DFT results

## Rh<sub>2</sub>HfMg [Fm-3m]
r2SCAN results
energy above the hull (EAH): 0.0 meV per atom
cohesive energy of the solid: 5.64 eV atom⁻¹
density of states at the Fermi level: 0.20 per eV per atom
bare linear specific-heat coefficient γ<sub>b</sub>: 1.92 mJ/(mol K²)
mass per unit volume: 10.71 g/cm3
ΔH<sub>f</sub> (incl. SOC): -0.909 eV atom⁻¹

## Ni<sub>2</sub>FeCr [P4/mmm]
r2SCAN results
energy above the hull (EAH): 83 meV per atom
cohesive energy of the solid: 4.37 eV atom⁻¹
density of states at the Fermi level: 0.48 per eV per atom
bare linear specific-heat coefficient γ<sub>b</sub>: 4.56 mJ/(mol K²)
mass per unit volume: 8.19 g/cm3

## Cu<sub>5</sub>Mg<sub>3</sub> [P4/mmm]
r2SCAN results
energy above the hull (EAH): 88 meV per atom
cohesive energy of the solid: 3.11 eV atom⁻¹
density of states at the Fermi level: 0.29 per eV per atom
bare linear specific-heat coefficient γ<sub>b</sub>: 5.52 mJ/(mol K²)
mass per unit volume: 5.72 g/cm3

## SrRhGa5 [P4/mmm]
r2SCAN results
energy above the hull (EAH): 145 meV per atom
cohesive energy of the solid: 3.47 eV atom⁻¹
density of states at the Fermi level: 0.29 per eV per atom
bare linear specific-heat coefficient γ<sub>b</sub>: 4.76 mJ/(mol K²)
mass per unit volume: 6.57 g/cm3

## Ti4Fe3Co2 [P-3m1]
r2SCAN results
energy above the hull (EAH): 49 meV per atom
cohesive energy of the solid: 4.95 eV atom⁻¹
density of states at the Fermi level: 0.41 per eV per atom
bare linear specific-heat coefficient γ<sub>b</sub>: 8.64 mJ/(mol K²)
mass per unit volume: 6.63 g/cm3

## ZnNiMg<sub>4</sub> [I4/mcm]
r2SCAN results
energy above the hull (EAH): 69 meV per atom
cohesive energy of the solid: 2.22 eV atom⁻¹
density of states at the Fermi level: 0.36 per eV per atom
bare linear specific-heat coefficient γ<sub>b</sub>: 5.04 mJ/(mol K²)
mass per unit volume: 3.33 g/cm3

## In<sub>2</sub>Au<sub>2</sub>Rb [C2/m]
r2SCAN results
energy above the hull (EAH): 9 meV per atom
cohesive energy of the solid: 2.82 eV atom⁻¹
density of states at the Fermi level: 0.33 per eV per atom
bare linear specific-heat coefficient γ<sub>b</sub>: 3.95 mJ/(mol K²)
mass per unit volume: 8.50 g/cm3
ΔH<sub>f</sub> (incl. SOC): -0.339 eV atom⁻¹

## IrBaSi<sub>2</sub> [C222<sub>1</sub>]
r2SCAN results
energy above the hull (EAH): 26 meV per atom
cohesive energy of the solid: 5.37 eV atom⁻¹
density of states at the Fermi level: 0.38 per eV per atom
bare linear specific-heat coefficient γ<sub>b</sub>: 3.56 mJ/(mol K²)
mass per unit volume: 7.85 g/cm3
ΔH<sub>f</sub> (incl. SOC): -0.735 eV atom⁻¹

## CdAg<sub>2</sub>Rb<sub>3</sub>Cl<sub>9</sub> [P-3m1]
r2SCAN+rVV10 results
energy above the hull (EAH): 28 meV per atom
cohesive energy of the solid: 2.96 eV atom⁻¹
density of states at the Fermi level: 0.22 per eV per atom
bare linear specific-heat coefficient γ<sub>b</sub>: 7.7 mJ/(mol K²)
mass per unit volume: 3.78 g/cm3

## Bi2AuTe [R-3m]
r2SCAN+rVV10 results
energy above the hull (EAH): 59 meV per atom
cohesive energy of the solid: 2.91 eV atom⁻¹
density of states at the Fermi level: 0.54 per eV per atom
bare linear specific-heat coefficient γ<sub>b</sub>: 5.08 mJ/(mol K²)
mass per unit volume: 10.77 g/cm3
ΔH<sub>f</sub> (incl. SOC): -0.024 eV atom⁻¹

## La2AuTe4 [P21/m]
r2SCAN+rVV10 results
energy above the hull (EAH): 95 meV per atom
cohesive energy of the solid: 4.50 eV atom⁻¹
density of states at the Fermi level: 0.12 per eV per atom
bare linear specific-heat coefficient γ<sub>b</sub>: 2.03 mJ/(mol K²)
mass per unit volume: 7.53 g/cm3
ΔH<sub>f</sub> (incl. SOC): -1.305 eV atom⁻¹

## Au<sub>5</sub>AgSr<sub>6</sub> [Cmmm]
r2SCAN results
energy above the hull (EAH): 59 meV per atom
cohesive energy of the solid: 3.24 eV atom⁻¹
density of states at the Fermi level: 0.72 per eV per atom
bare linear specific-heat coefficient γ<sub>b</sub>: 20.3 mJ/(mol K²)
mass per unit volume: 8.04 g/cm3
ΔH<sub>f</sub> (incl. SOC): -0.671 eV atom⁻¹